First-principles data

Formula & Space group & Theory & net magnetic moment [μB per formula unit] \\
\hline
PbZrO$_3$ & Amm2 & DFT-r2SCAN & 0.00 \\